Computed values

We ran r2SCAN on GeSi64 (#215) and found that its unit-cell volume (65 atoms) is 1302 Å³.

We ran HSE06 on CuAgB2C8N8 (F-43m) and found that its unit-cell volume is 1417 Å³ and its number of atoms in the cell is 80.

When BaCu2As2 (I4/mmm) is calculated with CHGNet 0.3.0 (machine-learned potential), the unit-cell volume (10 atoms) is 207.9 Å³ and the volume per atom is 20.79 Å³.

We ran PBE on NbI4 (#124) and found that its unit-cell volume (Z = 2) is 534.0 Å³.

When Ca2CoOsO6 (I4/m) is calculated with MACE-MPA-0 (machine-learned potential), the unit-cell volume is 238.1 Å³ and the number of formula units Z is 2.

We ran MACE-MPA-0 (machine-learned potential) on Ti2RuNiBi2 (I-42d) and found that its unit-cell volume is 472.4 Å³ and its number of atoms in the cell is 24.

When V64RhAl31C32 (P-6m2) is calculated with r2SCAN, the unit-cell volume (128 atoms) is 1514 Å³.

When MgNi3CuP10 (#160) is calculated with PBE, the unit-cell volume (hexagonal axes) is 779.8 Å³ and the number of formula units Z is 3.

We ran PET-MAD-S 1.6 (machine-learned potential) on Pb2Sn2SSe3 (C2/m) and found that its unit-cell volume is 445.3 Å³ and its number of formula units Z is 2.

When Hf4PdZn (Cmmm) is calculated with r2SCAN, the unit-cell volume is 233.2 Å³, the number of atoms in the cell is 12 and the volume per atom is 19.43 Å³.

When Pt10NiPd (#12) is calculated with CHGNet 0.3.0 (machine-learned potential) (remark: doubtful: it relaxed to a cell whose proportions differ from the given one's by over 8%), the unit-cell volume is 372.7 Å³ and the number of atoms in the cell is 24.

When GaAsP2Se6 (#146) is calculated with rVV10, the unit-cell volume (hexagonal axes) is 784.9 Å³ and the number of atoms in the cell is 30.

We ran PBEsol on ThBiSe (#129) and found that its unit-cell volume (Z = 2) is 162.9 Å³ and its volume per atom is 27.15 Å³.

When antifluorite K2O (#225) is calculated with r2SCAN, the unit-cell volume is 258.8 Å³, the number of atoms in the cell is 12 and the volume per atom is 21.57 Å³.

We ran r2SCAN on Cu2SnS3 (Cc) and found that its unit-cell volume is 479.5 Å³ and its number of formula units Z is 4.

We ran r2SCAN+D3(BJ) on α-NbO2 and found that its unit-cell volume is 1121 Å³ and its number of formula units Z is 32.

We ran r2SCAN+rVV10 on wolframite-type MnMoO4 (P2/c) and found that its unit-cell volume (Z = 2) is 132.4 Å³.

We ran OFR2 on NbSi2 (Cmcm) and found that its unit-cell volume (Z = 4) is 178.6 Å³.

We ran r2SCAN on Ta3Te (#12) and found that its unit-cell volume (64 atoms) is 1434 Å³.

We ran r2SCAN+SOC on MgTi3Ru4 (R-3m) and found that its unit-cell volume (hexagonal axes) is 346.0 Å³ and its number of formula units Z is 3.

When C16H20S2 (P-1) is calculated with rVV10 (remark: doubtful: the cell isn't fully relaxed), the unit-cell volume (Z = 1) is 345.1 Å³.

When ordered Ba0.75Sr0.25Ir (#6) is calculated with PBEsol, the unit-cell volume (8 atoms) is 231.1 Å³ and the volume per atom is 28.88 Å³.

When BaAuGa2Sn (#107) is calculated with r2SCAN, the unit-cell volume is 247.2 Å³ and the number of atoms in the cell is 10.

We ran r2SCAN+rVV10 on ErCu2ScTe4 (P3m1) and found that its unit-cell volume (8 atoms) is 211.1 Å³ and its volume per atom is 26.39 Å³.

When IrPt2Pd (P4/mmm) is calculated with HSE06, the unit-cell volume (4 atoms) is 59.09 Å³.

When Sr2PdSn6 (Cmce) is calculated with r2SCAN, the unit-cell volume (72 atoms) is 2056 Å³ and the volume per atom is 28.55 Å³.

When ordered LaGa2.5Al0.5 (#38) is calculated with r2SCAN, the unit-cell volume (16 atoms) is 347.5 Å³.

When RaCaAs2 (#187) is calculated with r2SCAN+rVV10, the unit-cell volume (4 atoms) is 130.6 Å³.

We ran r2SCAN on NiLiF3 (Pm-3m) (remark: doubtful) and found that its unit-cell volume (Z = 1) is 57.66 Å³.

We ran MACE-MPA-0 (machine-learned potential) on CaGa (#62) and found that its unit-cell volume (8 atoms) is 214.6 Å³.

We ran PET-OMat-S (machine-learned potential) on HgBa2Ca2Cu3O8 (#123) and found that its unit-cell volume is 246.6 Å³ and its number of atoms in the cell is 16.

We ran r2SCAN on CuAlSn2O6 (R3) and found that its unit-cell volume (hexagonal axes, 30 atoms) is 326.2 Å³.